{"compound": "orthorhombic MnAl6", "system": "+3.6% [001]/[100] shear strain", "method": "r2SCAN meta-GGA", "calculated band gap [eV]": 0.0, "lab value": "unstrained MnAl6 (Cmcm): band gap = 0 eV (metallic, no gap)"}